Calculated properties

geikielite (TiMgO₃), (11-20)-plane biaxial strain: +3%, cell clamped out of plane
functional: HISS
calculated E_g (direct): 5.938 eV
experimental value: unstrained TiMgO3 (R-3): band gap 3.7 eV (298 K)

Pb2Zn2SeTe3 (space group P-4m2), at 3 GPa
functional: hybrid DFT (HSE06)
remark: doubtful: the gap is so narrow that the bands may be crossed or inverted
calculated E_g (direct): 1.283 eV